When ordered CaSe0.5Te0.5 [P4/mmm] is calculated with PET-MAD-S 1.6 (machine-learned potential), the unit cell volume (4 atoms) is 117.8 Å³ and the volume per atom is 29.45 Å³. When MoW2Pt12 [I4/m] is calculated with EAM (force field), the volume of the conventional unit cell is 465.5 Å³ and the number of formula units Z is 2. When PtPd3Ga4 [R3] is calculated with PBEsol, the unit-cell volume (hexagonal axes, 24 atoms) is 349.8 Å³. We ran HSEsol on Rb3SbSe3 [P213] and found that its unit-cell volume is 1034 Å³ and its number of formula units Z is 4.